First-principles data

compound, space group, theory, remark, result
Ca3 Rh7 Zn2, R-3m, r2SCAN, -, "unit cell volume (hexagonal axes, Z = 3) 615.2 Å³; volume per atom 17.09 Å³"
Al1 In1 N2, R3m, PBEsol, -, cell volume (hexagonal axes) 154.2 Å³; number of formula units Z 3
Pt1 Rh2 V1, Ama2, PET-OMat-S (machine-learned potential), -, unit-cell volume (16 atoms) 225.6 Å³
I4 Rb3 Tl1, R-3m, r²SCAN+rVV10, -, "unit cell volume (hexagonal axes, Z = 3) 1128 Å³"
BeZn3Se4, P3m1, r2SCAN, -, unit cell volume (8 atoms) 171.1 Å³
CoNi3GeSi3, Pm, PBEsol, -, unit cell volume 96.37 Å³; number of formula units Z 1
Al2 Na1 Ni1, Cmcm, r2SCAN, -, unit cell volume 304.8 Å³; number of formula units Z 4
B2 Co1 La1 Ru1, I-4m2, r2SCAN, -, volume of the conventional unit cell (Z = 2) 145.8 Å³; volume per atom 14.58 Å³
body-centered cubic tantalum, -, r²SCAN+rVV10, -, volume of the conventional unit cell (2 atoms) 36.01 Å³; volume per atom 18.00 Å³
Al1 As3 N1 Sb3, Cm, HSE06, doubtful: it relaxed to a cell whose proportions differ from the given one's by over 8%, cell volume (Z = 2) 412.7 Å³; volume per atom 25.79 Å³
Hf3 In1 N1, Cmcm, HSE12, -, conventional cell volume (20 atoms) 354.4 Å³
S1 Y4, R-3m, optB88-vdW, -, "unit cell volume (hexagonal axes, Z = 3) 427.0 Å³"
BaYZn, P4/mmm, PET-MAD-S 1.6 (machine-learned potential), -, volume of the unit cell (Z = 2) 197.8 Å³; volume per atom 32.97 Å³
Sb2BrClF4, Pm, r2SCAN, -, volume of the conventional unit cell 190.2 Å³; number of formula units Z 1
cubic arsenic trioxide, -, r²SCAN+D3(BJ), -, volume of the conventional unit cell 1299 Å³; number of atoms in the cell 80
Eu1 Mg1 Si1, Pnma, PBE+U, -, unit cell volume (12 atoms) 296.2 Å³
B1 zirconium nitride, -, PBE, -, unit cell volume 96.98 Å³; number of formula units Z 4
As1 K2 Li3 Te1, R-3m, r2SCAN, -, "unit cell volume (hexagonal axes, Z = 3) 693.4 Å³"
Ba6 Bi3 O2, I4/mmm, BEEF-vdW, -, unit cell volume (22 atoms) 841.3 Å³
Al1 N2 Sc1, P4/mmm, r2SCAN, -, volume of the conventional unit cell 40.15 Å³; number of formula units Z 1
ordered Mg0.5Zn0.5O, C2/m, PBEsol, -, unit-cell volume 152.7 Å³; number of atoms in the cell 16
K2Li4UO6, P-3m1, r2SCAN, -, cell volume V 176.4 Å³; number of formula units Z 1; volume per atom 13.57 Å³
Ag2 Mg3 P2 Te1, P4/mmm, r2SCAN, -, volume of the unit cell 159.2 Å³; number of formula units Z 1
Hf1 S1 Se1, P3m1, PET-MAD-S 1.6+D3(BJ) (machine-learned potential), -, cell volume 70.94 Å³; number of atoms in the cell 3; volume per atom 23.65 Å³
O4 S1 Ta2, C2/m, PBEsol, -, unit-cell volume (14 atoms) 291.1 Å³; volume per atom 20.80 Å³
SrCaRu2O6, I-42m, SevenNet-l3i5 (machine-learned potential), -, cell volume V 243.6 Å³; number of formula units Z 2; volume per atom 12.18 Å³
Rb2CuAmCl6, C2/m, r²SCAN+rVV10, -, unit cell volume 549.6 Å³; number of formula units Z 2; volume per atom 27.48 Å³
Li2MnCoAs2, P-4m2, PBE, doubtful, unit cell volume 91.08 Å³; number of formula units Z 1
LaTiAu2Ga, I-4m2, HSE06, -, cell volume (Z = 2) 213.4 Å³
Sn2PtSe6, R-3, rev-vdW-DF2, -, unit cell volume (hexagonal axes) 669.5 Å³; number of atoms in the cell 27
Ga2 I6 K1 La1, R3, r²SCAN+rVV10, -, "unit cell volume (hexagonal axes, 30 atoms) 1294 Å³; volume per atom 43.12 Å³"
Ag1 Cl4 Mg1 Rb1, I4mm, PBEsol, -, cell volume 368.6 Å³; number of atoms in the cell 14; volume per atom 26.33 Å³